r2SCAN run on Nb4AuB2S (P-6m2) finished: sulfur 3p occupation number per atom = 4.4, occupied S 3p band center relative to the Fermi level = -5.76 eV
PBEsol run on MgHf12Al3 (P4/mmm), neutral H interstitial, 32-atom cell, from the pure elements finished: formation energy = -0.70 eV
r2SCAN run on TlPrMo2O8 (P4/nnc) finished: ΔE_f = -2.42 eV/atom
r2SCAN run on monoclinic ZrO2 (P21/c, No. 14), C-on-O substitution adjacent to a La-on-Zr substitution (remark: the host may rearrange around C_O–La_Zr(+5); C_O–La_Zr(+5) may not be converged; C_O(+6) may not be converged) finished: pairing energy for C_O^6+ + La_Zr^- -> (C_O-La_Zr)^5+ (energy released on pairing) = 1.73 eV
r2SCAN run on KPa2ScP4 (R-3m, No. 166) finished: maximum atomic magnetic moment μ_max = 0.43 μB, μ_0M = 0.00 T, FM stabilisation energy against the most favourable competing order = -27 meV per magnetic atom
r2SCAN run on Sr3V2H2O5 (Immm, No. 71) finished: valence-band separation E_v1 − E_v2 within the VBM spin channel = 0.00 eV
WC run on ZrTa3C4 (Pm-3m, No. 221) finished: density of states within about 0.2 eV of the Fermi energy = 0.291 states/eV per atom
r2SCAN+rVV10 run on Sn0.79Si0.13Zn0.08Ox glass (remark: a learned potential made the glass) finished: mass per unit volume = 5.91 g/cm³